First-principles data

r2SCAN meta-GGA predicts that the 121Sb Mössbauer parameters of orthorhombic NbRh₂Sb₂Y (Pmn2₁, no. 31) has a mean isomer shift against InSb of 2.22 mm/s. r2SCAN+rVV10 gives the 121Sb Mössbauer parameters of monoclinic BaLa₅Sb₆ (C2/m, no. 12) a mean isomer shift against InSb of 0.82 mm/s. r2SCAN meta-GGA predicts that the 121Sb Mössbauer parameters of tetragonal Ca₂CuNi₃Sb₄ (P4̄m2, no. 115) has a mean isomer shift against InSb of 0.96 mm/s. r2SCAN meta-GGA gives the 121Sb Mössbauer parameters of triclinic Gd₂Mn₃S₁₂Sb₄ (P1̄, no. 2) a mean isomer shift against InSb of -6.46 mm/s. r2SCAN meta-GGA gives the 121Sb Mössbauer spectrum of Ca2Ni4RhSb3 (P-4m2) a mean isomer shift against InSb of 2.01 mm/s. r2SCAN+rVV10 gives the 121Sb Mössbauer parameters of rhombohedral LiPaS₆Sb₂ (R3, no. 146) a mean isomer shift against InSb of -6.89 mm/s. r2SCAN meta-GGA gives the 121Sb Mössbauer spectrum of Ba2Pt4SnSb3 (P-4m2) a mean isomer shift against InSb of 0.82 mm/s. r2SCAN+rVV10 gives the 121Sb Mössbauer spectrum of Ca8BiSb5 (I-4) a mean isomer shift against InSb of 1.06 mm/s.